With r²SCAN+rVV10, we obtain for Al1 Cu1 Li2 P2 (I-42d) a unit-cell volume of 354.2 Å³ and a number of atoms in the cell of 24. With DFT-PBEsol, we obtain for monocalcium gallate (Fd-3m) a unit cell volume (Z = 8) of 659.5 Å³. With DFT-PBEsol, we obtain for TiCr2B4 (Immm) a cell volume V (Z = 2) of 115.3 Å³ and a volume per atom of 8.233 Å³. Calculations on Ca2 Ga4 Ge1 Pd3 (P-4m2) with DFT (r2SCAN) yield a unit-cell volume of 189.5 Å³ and a number of atoms in the cell of 10. With PET-OMat-S (machine-learned potential), we obtain for Pb1 S4 Sn1 Zn2 (Pmmm) a unit cell volume of 172.9 Å³, a number of atoms in the cell of 8 and a volume per atom of 21.61 Å³. With DFT-PBE, we obtain for Hg1 Se2 Zn1 (P63mc) a unit cell volume of 215.7 Å³, a number of formula units Z of 2 and a volume per atom of 26.97 Å³. With PBE+D3(BJ), we obtain for monoclinic gallium monotelluride (C2/m) a volume of the unit cell of 708.4 Å³ and a number of formula units Z of 12. Calculations on Co5 Cr2 Mn1 (Cmmm) with r²SCAN+rVV10 yield a volume of the conventional unit cell (Z = 2) of 162.8 Å³.